Within r2SCAN, Y3SiSe2 (Immm, No. 71) is found to have a ⟨ε2^inter⟩ (800–2500 nm) of 2.4.
Sc3Pt4Si4 (Immm, No. 71) was studied in r2SCAN, where its ⟨ε2^inter⟩ (800–2500 nm) equals 13.
Within r2SCAN, Sm3Ir2Si2 (Cmcm, No. 63) is found to have a ⟨ε2^inter⟩ (800–2500 nm) of 30.
NbPd2Ge3 (Pmc21, No. 26) was studied in r2SCAN, where its ⟨ε2^inter⟩ (800–2500 nm) equals 32.
Within r2SCAN, YPdSi (Pmmn) is found to have a ⟨ε2^inter⟩ (800–2500 nm) of 23.
Within r2SCAN, Sc4WRu5 (P4/mmm, No. 123) is found to have a ⟨ε2^inter⟩ (800–2500 nm) of 29.
Within r2SCAN, rock-salt hafnium mononitride is found to have a ⟨ε2^inter⟩ (800–2500 nm) of 1.5.
Y2W2Ge2C (C2/m, No. 12) was studied in r2SCAN, where its ⟨ε2^inter⟩ (800–2500 nm) equals 25.
HfPtAu (P4/mmm, No. 123) was studied in r2SCAN, where its ⟨ε2^inter⟩ (800–2500 nm) equals 9.1.
YRuRhGe2 (I-4m2, No. 119) was studied in r2SCAN, where its ⟨ε2^inter⟩ (800–2500 nm) equals 18.
Within r2SCAN, Li2CuSn (F-43m, No. 216) is found to have a ⟨ε2^inter⟩ (800–2500 nm) of 7.3.
Within r2SCAN, Zr5Fe4Ir (P4/mmm, No. 123) is found to have a ⟨ε2^inter⟩ (800–2500 nm) of 33.